compound & symmetry & functional & result \\
\hline
Sr$_{4}$CaHg & P4/mmm, tetragonal & DFT-r2SCAN & unit cell volume 272.4 Å³; number of formula units Z 1; volume per atom 45.41 Å³ \\
AcRhSi$_{3}$ & C2/m, monoclinic & DFT-r2SCAN & unit cell volume (Z = 12) 1136 Å³ \\
Ba$_{2}$Mn$_{3}$CoAs$_{4}$ & C2/m, monoclinic & DFT-r2SCAN & unit cell volume 908.8 Å³; number of atoms in the cell 40 \\
Ba$_{2}$CdBiAs & Cmc2$_{1}$, orthorhombic & DFT-r2SCAN & unit cell volume (20 atoms) 728.1 Å³ \\
Lu$_{2}$MgSe$_{4}$ & Imma, orthorhombic & r2SCAN+rVV10 & unit cell volume 687.1 Å³; number of atoms in the cell 28 \\
LaYFe$_{2}$Ge$_{2}$Si$_{4}$ & Amm2, orthorhombic & DFT-HSE06 & unit cell volume 332.4 Å³; number of atoms in the cell 20 \\
LuLiSn$_{2}$ & P4/nmm, tetragonal & DFT-HSE06 & unit cell volume (Z = 2) 182.6 Å³; volume per atom 22.83 Å³ \\
ZrPdCuIn & F-43m & DFT-r2SCAN & unit cell volume 274.2 Å³; number of formula units Z 4; volume per atom 17.14 Å³ \\
InGa3Al2As2Sb4 & C2 & DFT-PBEsol & unit cell volume (24 atoms) 529.6 Å³ \\
LiCdF$_{3}$ & Pm$\bar{3}$m, cubic & DFT (LDA) & unit cell volume (Z = 1) 77.87 Å³ \\
LiTiPdIn & F$\bar{4}$3m, cubic & SCAN & unit cell volume (16 atoms) 249.5 Å³; volume per atom 15.60 Å³ \\
ScTi$_{2}$N$_{3}$ & C2/m, monoclinic & DFT-r2SCAN & unit cell volume (Z = 4) 240.2 Å³ \\
LuCoSi & P4/nmm, tetragonal & DFT-PBEsol & unit cell volume (Z = 2) 95.03 Å³ \\
tetragonal Nb1 Pt6 V1 & P4/mmm, No. 123 & DFT-r2SCAN & unit cell volume (Z = 1) 122.9 Å³; volume per atom 15.36 Å³ \\
α-cadmium monouranate & - & DFT-r2SCAN & unit cell volume (hexagonal axes) 226.4 Å³; number of formula units Z 3; volume per atom 12.58 Å³ \\
BaTaO$_{3}$ & Pm$\bar{3}$m, cubic & DFT-PBE & unit cell volume (5 atoms) 70.42 Å³ \\
anti-CdCl2-type dicesium oxide & R$\bar{3}$m, rhombohedral & AM05 & unit cell volume (hexagonal axes, 9 atoms) 321.4 Å³ \\
PbHgSe$_{2}$ & P$\bar{6}$m2, hexagonal & PBE+D3(BJ) & unit cell volume 270.0 Å³; number of formula units Z 2 \\
BaAuCuGe2 & I-4m2 & DFT-PBEsol & unit cell volume (Z = 2) 208.3 Å³ \\
KAu$_{3}$S$_{2}$ & R$\bar{3}$m, rhombohedral & HSEsol & unit cell volume (hexagonal axes, 18 atoms) 584.1 Å³ \\
Cu$_{2}$TlSe$_{2}$ & I4/mmm, tetragonal & DFT-PBEsol & unit cell volume (10 atoms) 199.6 Å³ \\
Cs$_{3}$YAl$_{2}$V$_{8}$Si$_{14}$O$_{46}$ & P1, triclinic & r2SCAN+U+rVV10 & unit cell volume 1204 Å³; number of formula units Z 1 \\
PbZrS$_{3}$ & Pnma, orthorhombic & DFT-r2SCAN & unit cell volume 492.6 Å³; number of formula units Z 4 \\
Fe$_{2}$CoSn & F$\bar{4}$3m, cubic & BEEF-vdW & unit cell volume 216.8 Å³; number of formula units Z 4 \\
CuCoFeF$_{6}$ & P321, trigonal & PBE+U & unit cell volume (Z = 3) 328.1 Å³ \\
ZrRu & Cmcm & DFT-HSE06 & unit cell volume (Z = 8) 278.4 Å³ \\
BeZnTe$_{2}$ & Pna2$_{1}$, orthorhombic & MACE-MPA-0+D3(BJ) (machine-learned potential) & unit cell volume 404.3 Å³; number of formula units Z 4; volume per atom 25.27 Å³ \\
cubic Cs2 F6 Hg1 Ti1 & Fm-3m, No. 225 & r2SCAN+U & unit cell volume 890.4 Å³; number of formula units Z 4 \\
MnNbO$_{3}$ & P$\bar{1}$, triclinic & r2SCAN+U & unit cell volume 117.8 Å³; number of formula units Z 2 \\
Ag2Li2TiS4 & I-42m & DFT-r2SCAN & unit cell volume (Z = 2) 378.6 Å³ \\
magnesium diboride & Cmmm, orthorhombic & DFT-PBE & unit cell volume (6 atoms) 57.62 Å³; volume per atom 9.604 Å³ \\
Na2FeAlSi4O12 & C2 & r2SCAN+U & unit cell volume 416.4 Å³; number of formula units Z 2; volume per atom 10.41 Å³ \\